DFT results

- HfSTe in P2$_{1}$/m, No. 11, N at the S position, substituted fraction x = 1/8: r2SCAN+D3(BJ) (remark: doubtful) substitution energy E$_{sub}$ 0.75 eV
- PtIr$_{3}$Ge$_{4}$ in Pm, No. 6, Al at the Ge position (next to 4 Ir and 2 Pt), substituted fraction x = 1/16: DFT-r2SCAN substitution energy E$_{sub}$ -0.61 eV
- Hf$_{3}$S$_{4}$Te$_{2}$ in P3m1, No. 156, Zr at the Hf position (site 2 of 3), substituted fraction x = 1/12: r2SCAN+D3(BJ)-ATM substitution energy E$_{sub}$ -0.04 eV
- ordered Ga$_{0.875}$Al$_{0.125}$Te$_{0.25}$Se$_{0.75}$ in P3m1, No. 156, In at the Ga position (site 3 of 7), substituted fraction x = 1/28: HSE06+D3(BJ) substitution energy E$_{sub}$ 0.22 eV
- Au$_{2}$Y in I4/mmm, No. 139, Zn at the Au position, substituted fraction x = 1/18: DFT-HSE06 substitution energy E$_{sub}$ 0.82 eV
- RhBiF$_{6}$ in R-3, No. 148, Ru at the Rh position, substituted fraction x = 1/4: r2SCAN+rVV10 substitution energy E$_{sub}$ -0.01 eV
- Fe$_{2}$YGe$_{2}$ in I4/mmm, No. 139, Co at the Fe position, substituted fraction x = 1/10: DFT-r2SCAN (remark: doubtful: it includes the strain energy of another functional's geometry) substitution energy E$_{sub}$ -0.27 eV
- Co$_{4}$RhTa in F-43m, No. 216, Sc at the Ta position, substituted fraction x = 1/4: r2SCAN+rVV10 substitution energy E$_{sub}$ -0.35 eV
- Ru$_{2}$MgGe$_{2}$ in I4/mmm, No. 139, Os at the Ru position, substituted fraction x = 1/10: DFT-PBEsol substitution energy E$_{sub}$ 0.75 eV
- Sc5SbTe4 in I4/m, Se substituting for Te, 1 in 12: DFT-PBEsol substitution energy E$_{sub}$ -1.04 eV
- Ga$_{6}$Mg$_{2}$Ba in Immm, No. 71, Zn at the Ga position (3-fold site), substituted fraction x = 1/24: DFT-r2SCAN substitution energy E$_{sub}$ 0.20 eV
- BC8 silicon, substitutional Be, substituted fraction x = 1/64: PET-OMat-S (machine-learned potential) substitution energy E$_{sub}$ 1.03 eV
- Al$_{2}$Zr$_{2}$Si$_{2}$C$_{5}$ in R-3m, No. 166, Ge at the C position (4-fold site), substituted fraction x = 1/15: DFT (LDA) (remark: doubtful: it includes the strain energy of another functional's geometry) substitution energy E$_{sub}$ 4.29 eV
- AlGa$_{3}$NP$_{3}$ in Pmm2, No. 25, In at the Al position, substituted fraction x = 1/4: r2SCAN+rVV10 substitution energy E$_{sub}$ 1.12 eV
- AgCuCdSnSe4 in I-4, S substituting for Se, 1 in 20: DFT-PBEsol substitution energy E$_{sub}$ -0.15 eV
- Pt$_{5}$Fe in C2/m, No. 12, Al at the Pt position (site 2 of 3), substituted fraction x = 1/40: MACE-MPA-0 (machine-learned potential) substitution energy E$_{sub}$ -1.97 eV
- Al$_{5}$Cu$_{5}$Ag$_{2}$ in P3m1, No. 156, Au at the Ag position (next to 9 Ag and 3 Cu), substituted fraction x = 1/8: MACE-MPA-0 (machine-learned potential) substitution energy E$_{sub}$ -0.24 eV
- D03 triiron aluminide, Mg at the Al position, substituted fraction x = 1/8: DFT-PBEsol substitution energy E$_{sub}$ 1.99 eV
- zirconium orthosilicate in I4$_{1}$/amd, No. 141, Ge at the Si position, substituted fraction x = 1/6: SG4 substitution energy E$_{sub}$ 3.67 eV
- vanadium disilicide in P3$_{2}$12, No. 153, Zr at the vanadium position, substituted fraction x = 1/9: MS-PBEl (remark: doubtful: it includes the strain energy of another functional's geometry) substitution energy E$_{sub}$ 0.55 eV
- K2NiF4-type strontium orthotitanate, Co at the Ti position, substituted fraction x = 1/5: DFT-r2SCAN substitution energy E$_{sub}$ 7.46 eV
- Pt2Cu3 in C2/m, Co substituting for Pt, 1 in 12: DFT-PBEsol substitution energy E$_{sub}$ 0.69 eV
- 2H-indium(III) arsenide, Se at the In position, substituted fraction x = 1/18: r2SCAN+rVV10 (remark: doubtful) substitution energy E$_{sub}$ 2.86 eV
- Ru$_{2}$LaSb$_{2}$ in Cmme, No. 67, Mn at the Ru position (5-fold site), substituted fraction x = 1/12: DFT-HSE06 substitution energy E$_{sub}$ 0.78 eV
- CuRh$_{3}$Y$_{2}$ in R-3m, No. 166, Ag at the Cu position, substituted fraction x = 1/4: DFT-PBEsol substitution energy E$_{sub}$ 0.51 eV
- InCuLa in P31m, No. 157, Zn at the In position, substituted fraction x = 1/9: PET-OMAD-S (machine-learned potential) substitution energy E$_{sub}$ 0.58 eV
- BaCu2In in R-3m, Cd substituting for In, 1 in 8: BEEF-vdW (remark: doubtful: it includes the strain energy of another functional's geometry) substitution energy E$_{sub}$ 0.26 eV
- ordered CuIn$_{0.5}$Ga$_{0.5}$Se$_{2}$ in I-42m, No. 121, Ge at the Ga position, substituted fraction x = 1/4: DFT-HSE06 (remark: doubtful: it includes the strain energy of another functional's geometry) substitution energy E$_{sub}$ 1.97 eV
- Te$_{2}$O$_{3}$F$_{2}$ in P-1, No. 2, Se at the O position (site 3 of 3), substituted fraction x = 1/12: rVV10 substitution energy E$_{sub}$ 3.17 eV
- PdAuAgIn in I-4m2, Pt substituting for Pd, 1 in 8: DFT-PBEsol substitution energy E$_{sub}$ 0.28 eV
- potassium trivanadate in P2$_{1}$/m, No. 11, Ba at the K position, substituted fraction x = 1/4: DFT-PBEsol substitution energy E$_{sub}$ -2.85 eV
- La2Mn3RhP4 in P-4m2, V substituting for Mn (site 3 of 3), 1 in 9: WC (remark: doubtful: it includes the strain energy of another functional's geometry) substitution energy E$_{sub}$ -0.15 eV